DFT results

MgSb2As2 (space group P21/c) by r2SCAN → average volume per atom 27 Å3/atom
CuCd2InSe4 (space group I-42m, tetragonal) by r2SCAN+rVV10 → net magnetic moment μ 0.0 μ_B/atom
CePa3 (space group Pm-3m, cubic) by PBE → calculated energy band gap 0.0 eV
Eu2TeBr2 (space group P-3m1, trigonal) by r2SCAN+U, with Eu²⁺ and U = 5 eV → lowest empty 4f level in r2SCAN+U 9.7 eV, uppermost filled 4f level position calculated with r2SCAN + Hubbard U -0.6 eV
Cd3HgTe4 (space group Pm, monoclinic), -1.5% strain applied along the [010] axis by HSE06@PBE → calculated minimum direct band gap 0.853 eV [expt.: Cd0.75Hg0.25Te (alloy, F-43m): optical gap = 1.15 eV (film, electrodeposited as x = 0.72, annealed at 300 C with Hg loss, optical absorption)]
Ra2CrWO6 (space group I4/mmm, tetragonal) by r2SCAN+U → ρ_calc 8.98 g/cm³
MgZn2TeO6 (space group R3, rhombohedral) by r2SCAN → average volume per atom 11 Å3/atom
zinc-blende ZnSe by WC → calculated minimum direct band gap 1.134 eV [expt.: band gap = 2.7 eV (p-type)]
InCrO4Cl (space group C2/m) by r2SCAN+rVV10 → net magnetic moment μ 0.0 μ_B/atom
YbHfO3 (space group Pnma, orthorhombic) by r2SCAN → ρ_calc 10.45 g/cm³, E_hull (compound itself excluded from the hull) -32 meV/atom, cohesive energy per atom 7.00 eV atom⁻¹
BaS3 (space group P-42_1m, tetragonal) by r2SCAN → net magnetic moment μ 0.0 μ_B/atom
LuCuS2 (space group P3m1, trigonal) by HSE06 → calculated energy band gap 2.3 eV